Calculated properties

Zr₂WReS₈ (space group Pmm2, No. 25) | GFN1-xTB (tight binding) (remark: doubtful: it relaxed to a cell whose proportions differ from the given one's by over 8%) | unit-cell volume (Z = 1) 225.8 Å³
hcp Cu (space group P6₃/mmc, No. 194) | MACE-MPA-0 (machine-learned potential) | cell volume 24.09 Å³ | number of atoms in the cell 2
orthorhombic CaCl₂ (space group Pnnm, No. 58) | DFT (r2SCAN) | unit cell volume 168.2 Å³ | number of formula units Z 2
mullite-type Bi₂Fe₂Ga₂O₉ | r²SCAN+U | cell volume 403.2 Å³ | number of formula units Z 2
Co (space group P6₃/mmc, No. 194) | DFT (r2SCAN) | unit cell volume (10 atoms) 108.1 Å³
Cu₂Sc₂O₅ (space group Pna2₁, No. 33) | hybrid DFT (HSE06) | conventional cell volume (36 atoms) 403.9 Å³
CdS (space group P3₂21, No. 154) | optB86b-vdW (remark: doubtful) | unit cell volume 121.7 Å³ | number of formula units Z 3
tetragonal LaOF | SevenNet-l3i5+D3(BJ) (machine-learned potential) | unit cell volume 96.16 Å³ | number of atoms in the cell 6 | volume per atom 16.03 Å³